Simulation summary

We ran HSE on a Ce substitutional on Hf (Ce<sub>Hf</sub>) in Hf<sub>33.33</sub>O<sub>66.67</sub> glass (site-averaged) (remark: this method failed its lab check; a learned potential made the glass) and found that its ε(-1/0) − E<sub>v</sub> is 3.24 eV and its E<sub>c</sub> − ε(-1/0) is 2.38 eV. We ran r²SCAN on K<sub>2</sub>PbF<sub>4</sub> in Pbam and found that its m<sub>h</sub>* (∥ c) is 1.8 m0, its effective hole mass parallel to a is 26 m0 and its effective mass of holes in the b direction is 30 m0. When SrNi2Sn2 in C2/m is calculated with r²SCAN, the electric field gradient V<sub>zz</sub> at Sr is -5.43 ×10²¹ V/m², the Sr-site field-gradient asymmetry parameter is 0.14, the unsigned quadrupole coupling constant (QCC) of Sr is 40.0 MHz, the highest-frequency Sr NQR line is 6.66 MHz, the electric field gradient V<sub>zz</sub> at Ni is 1.73 ×10²¹ V/m² and the Ni-site field-gradient asymmetry parameter is 0.72. When zinc sulphide in P3m1 is calculated with r²SCAN, the largest thickness-shear coupling k² is 0.4 %, the maximum effective transverse piezoelectric coefficient e<sub>31</sub>,f is 0.14 C/m2 and the largest energy harvesting figure of merit e<sub>31</sub>,f²/ε is 0.28 GPa. We ran r2SCAN+U on LiCu<sub>2</sub>BP<sub>2</sub>O<sub>8</sub>(OH)<sub>2</sub> in C2/c and found that its 3d-projected electron count per Cu site in the occupied bands is 9.2, its centroid of the occupied Cu 3d PDOS (E<sub>VBM</sub> = 0) is -3.06 eV, its 1s-projected electron count per H site in the occupied bands is 0.3, its centroid of the occupied H 1s PDOS (E<sub>VBM</sub> = 0) is -6.82 eV, its 2p-projected electron count per B site in the occupied bands is 1.1 and its centroid of the occupied B 2p PDOS (E<sub>VBM</sub> = 0) is -6.58 eV. We ran DD-PBE0 on Sr2CuO2Cl in R-3m and found that its theoretical lowest direct band-gap energy E<sub>dir</sub> is 5.216 eV. We ran r²SCAN on LaSc2Fe9 in R-3m and found that its shear modulus G is 56.0 GPa, its modulus of elasticity is 145 GPa, its Poisson ratio (ν) is 0.29, its density ρ is 6.74 g/cm3, its bulk modulus (K) is 115 GPa and its elastic anisotropy index Aᵁ is 0.11. When yttrium fluoride (010) with a Ca<sub>4</sub>Bi<sub>2</sub>O (001) overlayer is calculated with r2SCAN+rVV10, the ideal work of separation (W<sub>sep</sub>) is 0.451 J m-2, the shortest distance across the interface is 2.31 Å and the interfacial dipole is 0.102 eV. We ran r2SCAN+rVV10 on KNaTe in Pnma and found that its one-dimensional r.m.s. amplitude of vibration of potassium atoms at 298 K is 0.160 Å, its one-dimensional r.m.s. amplitude of vibration of sodium atoms at 298 K is 0.154 Å and its one-dimensional r.m.s. amplitude of vibration of tellurium atoms at 298 K is 0.131 Å. We ran r²SCAN on TaWC<sub>2</sub> in P-6m2 (remark: the magnetic order is undecided) and found that its magnetic moment is 0.10 μ_B/atom. When GaAs/In0.3125Al0.6875As0.0625P0.9375 on GaAs(110) is calculated with HSE06+SOC, the barrier height for electrons going from GaAs to In<sub>0.3125</sub>Al<sub>0.6875</sub>As<sub>0.0625</sub>P<sub>0.9375</sub> is 0.064 eV, the barrier height for holes going from GaAs to In<sub>0.3125</sub>Al<sub>0.6875</sub>As<sub>0.0625</sub>P<sub>0.9375</sub> is 0.782 eV, the theoretical E<sub>g</sub>(GaAs) is 1.304 eV and the theoretical E<sub>g</sub>(In<sub>0.3125</sub>Al<sub>0.6875</sub>As<sub>0.0625</sub>P<sub>0.9375</sub>) is 2.150 eV. We ran r2SCAN+rVV10 on the nickel phosphorus triselenide(001) surface in C2/m (terminated by 3 Se over P) and found that its surface energy per unit area is 0.15 J m-2. When Im-3m Mo(111) on P63mc MgTe(10-10) is calculated with r2SCAN+rVV10 (remark: this method failed a lab check: work of separation), the ideal work of separation (W<sub>sep</sub>) is 1.74 J m-2. We ran r2SCAN with HSE06 band edges on a native O interstitial (O<sub>i</sub>) in K<sub>3</sub>MnCrO<sub>8</sub> in R3m (in equilibrium with the host's decomposition products) and found that its formation energy with the Fermi level at midgap is 1.06 eV. When KEr(NH<sub>2</sub>)<sub>4</sub> in C2/c is calculated with r²SCAN, the distance between the nearest nitrogen and hydrogen atoms is 1.02 Å, the distance between the nearest erbium and nitrogen atoms is 2.32 Å and the distance between the nearest potassium and nitrogen atoms is 2.87 Å. We ran HSE12s on BaGeAs<sub>2</sub>O<sub>8</sub> in C2/m (-2% (001) biaxial strain) and found that its theoretical lowest direct band-gap energy E<sub>dir</sub> is 5.703 eV. We ran r²SCAN on Ru<sub>2</sub>GaP in P4/mmm and found that its avg. Im ε<sub>inter</sub> for λ from 800 to 2500 nm is 9.9. We ran DD-RSH-CAM on RbKLi2Se2 in P4mm and found that its theoretical band-gap energy is 4.37 eV. When Ge on Sb's site in ScGeSbO6 in P42nm is calculated with r2SCAN with HSE06 band edges (remark: further charges may be stable), the emission FWHM at 300 K for electron capture in charge state 0 is 0.70 eV. We ran r2SCAN+U on Mg<sub>6</sub>ZnVO<sub>8</sub> in P4/mmm and found that its effective mass of electrons is 0.38 m0. We ran HSE06+SOC on holes in Ba<sub>2</sub>SrMoO<sub>6</sub> in C2/m and found that its Seebeck coefficient at 900 K and a carrier concentration of 1e+18 cm⁻³ is 844 μV K⁻¹, its Seebeck coefficient at 900 K and a carrier concentration of 1e+19 cm⁻³ is 646 μV K⁻¹, its Seebeck coefficient at 900 K and a carrier concentration of 1e+20 cm⁻³ is 448 μV K⁻¹ and its Seebeck coefficient at 900 K and a carrier concentration of 1e+21 cm⁻³ is 255 μV K⁻¹. We ran HSE on the (001) surface of Ba5Nb2O9(O2) in C2/c (ending in half a plane of O over Ba, from the bulk band edges) and found that its VBM depth below vacuum is 3.81 eV. When Rh<sub>2</sub>UO<sub>6</sub> in P4<sub>2</sub>/mnm is calculated with r2SCAN+SOC (remark: The undoped crystal's own electrons and holes change the coefficient by 10 μV/K or more up to 10¹⁹ per cm³ at 600 K and up to 10²⁰ at 900 K, and the second set's often at heavier doping and lower temperature too. Those values hang on the gap, and on giving electrons and holes the same relaxation time. r2SCAN usually makes a gap too narrow. HSE06 gives these bands a gap of 1.96 eV), the intrinsic electrical conductivity in the a direction divided by the relaxation time at 300 K is 0.00069 ×10¹⁸ per Ω m s, the intrinsic electrical conductivity in the a direction divided by the relaxation time at 600 K is 0.18 ×10¹⁸ per Ω m s, the intrinsic electrical conductivity in the a direction divided by the relaxation time at 900 K is 1.2 ×10¹⁸ per Ω m s, the intrinsic c-axis conductivity normalised by the relaxation time τ at 300 K is 0.00079 ×10¹⁸ per Ω m s, the intrinsic c-axis conductivity normalised by the relaxation time τ at 600 K is 0.21 ×10¹⁸ per Ω m s and the intrinsic c-axis conductivity normalised by the relaxation time τ at 900 K is 1.3 ×10¹⁸ per Ω m s. We ran GGA-PBEsol on LiSn<sub>3</sub>BiTe<sub>5</sub> in R3m and found that its frequency of the lowest Γ-point optical mode (negative values denote imaginary frequencies) is 31.50 cm⁻¹. When Sc2In4O9 in P-3c1 is calculated with r²SCAN, the density ρ is 6.18 g/cm3, the decomposition energy ΔE<sub>d</sub> (compound minus competing phases) is 41 meV per atom and the cohesive energy of the solid is 5.36 eV per atom. When Cu2MnTi3Se8 in R-3m is calculated with r²SCAN, the fractional change in magnetic moment per fractional change in volume is 0.21 and the bulk modulus (K) is 75.2 GPa. When SnSTe in F-43m is calculated with GGA-PBEsol, the Poisson's ratio from the Hill-averaged bulk and shear moduli is 0.398, the polycrystalline longitudinal elastic wave velocity v<sub>l</sub> is 2.866 km/s, the S-wave velocity of the polycrystalline material is 1.180 km/s and the elastic-constant Debye temperature T<sub>D</sub> is 131.0 K. When cadmoselite (cadmium selenide) (under biaxial strain of +2% in the (10-10) plane, other dimensions fixed) is calculated with HSE, the frequency of the lowest Γ-point optical mode (negative values denote imaginary frequencies) is 39.88 cm⁻¹. When a random alloy of Ti0.625Hf0.375O2 in Pbca is calculated with HSE, the band gap from the valence band maximum to the conduction band edge near k = (0.32, 0.04, 0) is 4.37 eV. We ran r²SCAN on the Cd<sub>2</sub>SiS<sub>4</sub>(101) surface in I-42m and found that its surface energy per unit area is 0.32 J m-2. When an O vacancy (V<sub>O</sub>) in langasite-type La<sub>3</sub>Ga<sub>5</sub>SnO<sub>14</sub> (6g site at (0.08, 0.23, 0.76), under growth conditions most favorable to the defect) is calculated with r2SCAN with HSE06 band edges (remark: further charges may be stable; By its imaginary polar vibration the perfect crystal would distort at 0 K, and these numbers are for the undistorted form), the E<sub>f</sub>(q = +2, E<sub>F</sub> = E<sub>VBM</sub>) is -4.45 eV, the E<sub>f</sub>(q = +1, E<sub>F</sub> = E<sub>VBM</sub>) is -1.09 eV and the E<sub>f</sub>(q = 0, E<sub>F</sub> = E<sub>VBM</sub>) is 1.56 eV. We ran r2SCAN+rVV10 on copper (111) with a V<sub>3</sub>B<sub>4</sub> (110) overlayer and found that its ideal work of separation (W<sub>sep</sub>) is 3.81 J m-2, its shortest distance across the interface is 2.21 Å and its ΔΦ (V<sub>3</sub>B<sub>4</sub> relative to Cu) is -0.208 eV.